r²SCAN run on OsLiBr6 in R-3m, pressure: 1 GPa finished: magnetization M = 0.38 μB per atom
r²SCAN+rVV10 run on Bi5La8Te in I-4 finished: saturation magnetization = 0.089 T, spin polarization of the density of states at the Fermi level = -28 %
r²SCAN+rVV10 run on monoclinic scandium niobate (010) with a cubic silver (111) overlayer (remark: this method failed a lab check: work of separation) finished: work of separation = 0.686 J/m^2
r²SCAN run on Al5Pd6 in Immm finished: reflectance at a wavelength of 450 nm = 39 %, reflectance at a wavelength of 550 nm = 59 %, reflectance at a wavelength of 633 nm = 71 %, reflectance at a wavelength of 650 nm = 73 %
GGA-PBEsol run on AlBiPAs in R3m finished: lowest Γ-point phonon frequency excluding acoustic modes (imaginary reported as negative) = -29.13 cm^-1
HSE run on alpha-calcium fluoride, defect pair of an interstitial H atom and an interstitial H atom (remark: shallow levels aren't counted) finished: max. stable charge state = 2 e, lowest stable charge state = -2 e
r²SCAN run on Al4NiFe3 in P4/mmm finished: E_form = -0.33 eV/atom
r²SCAN run on In2Au3Sc2 in R-3m, fixed Sc2Rh3In2 cell finished: phonon contribution to the basal-plane electrical resistivity at 300 K = 95.84 micro-ohm cm, phonon-induced electrical resistivity in the c direction at 300 K = 22.84 micro-ohm cm, dimensionless electron–phonon coupling λel-ph = 0.906, electron MFP at 300 K = 3.311 nm
r²SCAN run on BaZr4P6O24 in R-3, inner-shell 3d electrons of Ba atoms, reference: barium, in space group 229 finished: electron binding energy with the valence band edge Ev taken as zero = 778.64 eV, BE shift = -1.86 eV, ΔBE (initial-state contribution) = -4.38 eV, relaxation contribution to the binding energy shift = 2.51 eV
HSE run on 4H-AlN in P63mc, N vacancy, site 2a at 0 0 0.31 finished: (0/-) thermodynamic transition level above the valence band edge = 4.65 eV, (0/-) thermodynamic transition level below the conduction band edge = 0.66 eV
r²SCAN run on AlMn2Si in I4/mmm finished: density = 5.32 g/cm^3
r²SCAN+U run on La2NiMnO6 in P21/c, at 300 K finished: lattice thermal conductivity along the a axis within a single 100 nm grain = 3.2 W/m·K, lattice thermal conductivity along the b axis within a single 100 nm grain = 3.1 W/m·K, grain-interior phonon thermal conductivity parallel to c at 100 nm grain size = 2.8 W/m·K